Computed values

Within r2SCAN, W2Si3O12 (C2/c) is found to have a highest vibration at Γ, without the longitudinal shift of 1178 cm⁻¹, a share of the strongest infrared line between 770 and 1250 cm⁻¹ in the strength of all of 27 %, a strength of the strongest infrared line between 770 and 1250 cm⁻¹ of 5659 km/mol per formula unit, a strength per volume of all the infrared lines between 770 and 1250 cm⁻¹ of 76.50 km/mol per Å³ and a strongest infrared line between 770 and 1250 cm⁻¹ of 935 cm⁻¹.